Calculated properties

r2SCAN+rVV10 gives C13H15CuN3O5 (Pc, #7) a hole mass (at 22° from the normal to the bc plane) of 29 m_e.

MS2 predicts that SrTlO6Br (P312) (on the lattice of SrTlO6I) (remark: doubtful) has a hole mass (harmonic mean over directions) of 7.514 m_e.

PET-OMat-S (machine-learned potential) gives stannite copper manganese tin sulfide (I-42m, #121) a lowest optical phonon at the zone centre (negative if imaginary) of 70.29 cm⁻¹.

DFT-r2SCAN predicts that Al8Rh2Si (C2/m, #12) has an elastic constant (C44) of 66.8 GPa, an elastic constant (C55) of 76.2 GPa, an elastic constant (C66) of 65.1 GPa, an elastic constant (C15) of -3.8 GPa, an elastic constant (C25) of -8.6 GPa and an elastic constant (C35) of 4.5 GPa.

DFT-r2SCAN predicts that MgTi2Pt4Zn (R-3m) (remark: elastically unstable) has a density of 13.1 g/cm³.

r2SCAN + SOC predicts that BaAgAuTe2 (Cmme) has a valence spin splitting of 0.00 meV, a valence spin splitting coefficient α of 0.00 eV Å, a conduction spin splitting of 0.00 meV and a conduction spin splitting coefficient α of 0.00 eV Å.

DFT-r2SCAN predicts that Pu3BiNa4S8 (R-3m, #166) has a highest phonon frequency of 280 cm-1, a highest longitudinal phonon frequency at gamma of 280 cm-1, a mean phonon frequency of 159 cm-1, a Debye temperature of the mean phonon frequency of 304 K, a widest phonon gap of 0 cm-1 and a zero point energy of 29.5 meV/atom.

r2SCAN with HSE06 band edges predicts that the F_{O} defect in K3CO3F (R-3c, #167) (in the growth limit that most favours this defect) has a formation energy with Fermi level in mid gap of 2.02 eV.

AM05 predicts that chalcopyrite TlAgSe2 (I-42d, #122) (under biaxial strain of -2.25% in the (100) plane) has an energy relative to the unstrained cell of 2.937 meV/atom and a mean in-plane stress, positive in tension of -0.715 GPa.

DFT-r2SCAN gives SrAlH5 (Pbcm) a rms displacement along one axis at 298 K (Sr) of 0.105 Å, a rms displacement along one axis at 298 K (Al) of 0.093 Å and a rms displacement along one axis at 298 K (H) of 0.162 Å.

DFT-HSE06 gives Pt5Rh (Cmmm, #65) a volume of 14.9 Å³/atom.

DFT-PBEsol predicts that NiNb2Si2 (P4/mbm, #127) has a lowest optical phonon at the zone centre (negative if imaginary) of 115.9 cm⁻¹, a resistivity from phonons at 300 K (in the basal plane) of 41.38 μΩ cm, a resistivity from phonons at 300 K (along c) of 46.73 μΩ cm, an electron-phonon coupling constant λ of 0.432 and an electrons' mean free path at 300 K of 4.172 nm.

SevenNet-l3i5 (machine-learned potential) gives Ti2SiC (P4/mmm, #123) (uniaxial [100] strain of +0.5%) an energy relative to the unstrained cell of 0.140 meV/atom and a uniaxial stress, positive in tension of 0.646 GPa.

DFT-r2SCAN gives SnAlY2 (P21/m, #11) a mean Bader charge (Y) of 1.52 e, a mean Bader charge (Al) of -0.89 e and a mean Bader charge (Sn) of -2.15 e.

DFT-r2SCAN gives Cr2Y2Si2C (C2/m, #12) a shear modulus of 77.7 GPa, a Young's modulus of 187 GPa, a Poisson ratio of 0.20, a density of 4.97 g/cm³, a hydrostatic bulk modulus of 105 GPa and a universal anisotropy index of 0.34.

DFT-r2SCAN predicts that AuNi4La2Ge3 (P-4m2, #115) has an electrons per atom (filled shells, La 5d) of 2.2, a band centre from the Fermi level (filled shells, La 5d) of -2.81 eV, an electrons per atom (filled shells, La 4f) of 0.2, a band centre from the Fermi level (filled shells, La 4f) of -1.92 eV, an electrons per atom (filled shells, Ni 3d) of 8.9 and a band centre from the Fermi level (filled shells, Ni 3d) of -1.79 eV.

DFT-r2SCAN predicts that HgBiF5 (C2/c, #15) has a hole mass (at 14° from the normal to the ab plane) of 1.4 m_e, a hole mass (at 14° from a) of 2.6 m_e and a hole mass (along b) of 14 m_e.

DFT-HSE06 gives the O_{As}-O_{As} associate in zinc-blende aluminium arsenide (remark: the host may rearrange around O_As–O_As(-2)) a binding energy (positive if they attract) (Fermi level at the conduction band's bottom) of 0.45 eV.

MACE-MPA-0 (machine-learned potential) gives a neutral Si vacancy (next to 3 Zn) in La2AuZnSi2 (P-6m2) (24-atom cell, from the pure elements) a defect formation energy of 2.31 eV.

r2SCAN+rVV10 gives C4H16B2N2 (P-1, #2) a gap slope with pressure of -49.1 meV/GPa, a calculated gap slope with log volume of 0.47 eV, a calculated least direct gap slope with log volume of -3.15 eV and a hydrostatic bulk modulus of 9.5 GPa.

r2SCAN+rVV10 gives Nd2(XeF2)5(AsF6)6 (C2/m) an electron mass (along c) of 7.9 m_e and an electron mass (along b) of 13 m_e.

DFT-r2SCAN predicts that Pt4Ni3V2 (C2/m, #12) (remark: metallic, and in good metals electrons carry most of the heat) has a bulk over shear modulus of 2.39, a longitudinal sound speed of 5.19 km/s, a transverse sound speed of 2.69 km/s, a mean sound speed of 3.01 km/s, a Debye temperature of 380 K and a minimum lattice thermal conductivity of 1.1 W/(m K).

DFT-PBEsol gives Zr2WIn (P4/mmm) a volume of 19.9 Å³/atom.

DFT-r2SCAN predicts that Pd3Se2 (Cmcm, #63) has an energy of formation of -0.25 eV/atom.

DFT-r2SCAN predicts that K3CsGe9 (I4mm, #107) has an energy of formation of -0.15 eV/atom.

r2SCAN+rVV10 with HSE06 band edges predicts that P42/mbc SeO2(100) on Cmc21 Si2N2O(010) has a valence offset (film less substrate) of -0.72 eV and a conduction offset (film less substrate) of -2.35 eV.

r2SCAN, for the best-conducting or the mean polarisation predicts that Al2MnSi (P63/mmc, #194) (remark: above a zero of ε1 at 1.33 eV that is too damped to count) has an energy of the lowest plasmon for the best-conducting or the mean polarisation of 19.27 eV.

rVV10 predicts that PbMn2I6 (C2/m) has a lowest optical phonon at the zone centre (negative if imaginary) of 25.45 cm⁻¹.

r2SCAN+rVV10 gives SnBi3 (Pmm2) a plasma frequency of 6.19 eV, a rms Fermi velocity of 10.8 ×10⁵ m/s, a resistivity times mean free path of 15.3 ×10⁻¹⁶ Ω m², a lowest plasma frequency of 4.28 eV, a highest plasma frequency of 8.38 eV and a resistivity times mean free path along best axis of 9.68 ×10⁻¹⁶ Ω m².

MACE-MPA-0 (machine-learned potential) predicts that SrBaAsI (R3m, #160) (under biaxial strain of -1.6% in the (11-20) plane) has a lowest optical phonon at the zone centre (negative if imaginary) of 54.98 cm⁻¹.

DFT-r2SCAN gives Cr3MnNa3S8 (R-3m, #166) a magnetisation of 0.50 T.

DFT-r2SCAN gives SrAl2O7B2 (R-3c, #167) a shear modulus of 33.9 GPa, a Young's modulus of 91.7 GPa, a Poisson ratio of 0.35, a density of 2.73 g/cm³, a hydrostatic bulk modulus of 103 GPa and a universal anisotropy index of 2.9.